Crystal; Symmetry; Theory; Result
Br9Mo2Rb3; #194; r2SCAN+U+rVV10; "average self-force constant of Rb 16 N/m; average self-force constant of Mo 216 N/m; average self-force constant of Br 68 N/m"
WRu3; Pmmn; DFT-r2SCAN; "average self-force constant of W 188 N/m; average self-force constant of Ru 217 N/m"
Al2Mn3O12Si3 garnet; -; r2SCAN+U; "average self-force constant of Mn 121 N/m; average self-force constant of Al 315 N/m; average self-force constant of Si 711 N/m; average self-force constant of O 304 N/m"
Al5Rh2; #194; DFT-r2SCAN; "average self-force constant of Rh 190 N/m; average self-force constant of Al 130 N/m"
Cu2HgS2SnTe2; #5; r2SCAN+rVV10; "average self-force constant of Cu 62 N/m; average self-force constant of Hg 64 N/m; average self-force constant of Sn 164 N/m; average self-force constant of Te 118 N/m; average self-force constant of S 127 N/m"
Y2CSe; R-3m; DFT-r2SCAN; "average self-force constant of Y 147 N/m; average self-force constant of C 106 N/m; average self-force constant of Se 114 N/m"
zinc phosphinate (Zn(H2PO2)2); #51; r2SCAN+rVV10; "average self-force constant of Zn 149 N/m; average self-force constant of H 149 N/m; average self-force constant of P 898 N/m; average self-force constant of O 342 N/m"
ferropseudobrookite (ferrous dititanate); -; r2SCAN+U; "average self-force constant of Fe 159 N/m; average self-force constant of Ti 351 N/m; average self-force constant of O 211 N/m"
brannerite-type zinc metavanadate; #12; DFT-r2SCAN; "average self-force constant of Zn 119 N/m; average self-force constant of V 632 N/m; average self-force constant of O 251 N/m"
Ba2WO3F4; Cc; DFT-r2SCAN; "average self-force constant of Ba 93 N/m; average self-force constant of W 862 N/m; average self-force constant of O 288 N/m; average self-force constant of F 76 N/m"
apatite-type pentastrontium chloride tris(phosphate); -; DFT-r2SCAN; "average self-force constant of Sr 114 N/m; average self-force constant of P 1014 N/m; average self-force constant of O 316 N/m; average self-force constant of Cl 63 N/m"
yttrium trichloride (YCl3); #12; r2SCAN+rVV10; "average self-force constant of Y 170 N/m; average self-force constant of Cl 72 N/m"
Sc4N2Se3; C2/m; DFT-r2SCAN; "average self-force constant of Sc 180 N/m; average self-force constant of N 215 N/m; average self-force constant of Se 112 N/m"
K4MoO12U3; #139; r2SCAN+U; "average self-force constant of K 40 N/m; average self-force constant of U 593 N/m; average self-force constant of Mo 244 N/m; average self-force constant of O 137 N/m"
dysprosium oxysulfide (Dy2O2S); #164; DFT-r2SCAN; "average self-force constant of Dy 226 N/m; average self-force constant of O 178 N/m; average self-force constant of S 120 N/m"
gallium sesquioxide (Ga2O3); #60; DFT-r2SCAN; "average self-force constant of Ga 268 N/m; average self-force constant of O 243 N/m"
Al10Ge2O19; #36; DFT-r2SCAN; "average self-force constant of Al 400 N/m; average self-force constant of Ge 553 N/m; average self-force constant of O 312 N/m"
Cr6Ge6Ho; #38; DFT-r2SCAN; "average self-force constant of Ho 125 N/m; average self-force constant of Cr 143 N/m; average self-force constant of Ge 124 N/m"
HfOS; P213; DFT-r2SCAN; "average self-force constant of Hf 289 N/m; average self-force constant of O 216 N/m; average self-force constant of S 158 N/m"
Si4Y5; #14; DFT-r2SCAN; "average self-force constant of Y 105 N/m; average self-force constant of Si 101 N/m"
LaFe2SnO6; P1; r2SCAN+U; "average self-force constant of La 185 N/m; average self-force constant of Fe 200 N/m; average self-force constant of Sn 384 N/m; average self-force constant of O 177 N/m"
Rb2Cu(H2P2O7)2·2H2O; #2; DFT-r2SCAN; "average self-force constant of Rb 30 N/m; average self-force constant of Cu 197 N/m; average self-force constant of H 225 N/m; average self-force constant of P 1039 N/m; average self-force constant of O 413 N/m"
CsIn3O5; #62; DFT-r2SCAN; "average self-force constant of Cs 58 N/m; average self-force constant of In 261 N/m; average self-force constant of O 164 N/m"
H7Mg2Sm; #92; DFT-r2SCAN; "average self-force constant of Sm 149 N/m; average self-force constant of Mg 110 N/m; average self-force constant of H 62 N/m"
Mg4N12P6Se; #217; DFT-r2SCAN; "average self-force constant of Mg 154 N/m; average self-force constant of P 791 N/m; average self-force constant of N 461 N/m; average self-force constant of Se 119 N/m"
KLaSe4Si; #4; r2SCAN+rVV10; "average self-force constant of K 22 N/m; average self-force constant of La 106 N/m; average self-force constant of Si 258 N/m; average self-force constant of Se 113 N/m"
skutterudite As12LaRu4; -; DFT-r2SCAN; "average self-force constant of La 53 N/m; average self-force constant of Ru 255 N/m; average self-force constant of As 170 N/m"
Ca2MoO6Sc; #14; r2SCAN+U; "average self-force constant of Ca 118 N/m; average self-force constant of Sc 259 N/m; average self-force constant of Mo 500 N/m; average self-force constant of O 184 N/m"
BaS4Sc2; #62; DFT-r2SCAN; "average self-force constant of Ba 87 N/m; average self-force constant of Sc 123 N/m; average self-force constant of S 105 N/m"
Ni3Cu; Pm-3m; DFT-r2SCAN; "average self-force constant of Ni 153 N/m; average self-force constant of Cu 170 N/m"
B6Ba7GeO18; #148; DFT-r2SCAN; "average self-force constant of Ba 109 N/m; average self-force constant of Ge 372 N/m; average self-force constant of B 591 N/m; average self-force constant of O 289 N/m"
In7Te10; R32; r2SCAN+rVV10; "average self-force constant of In 112 N/m; average self-force constant of Te 93 N/m"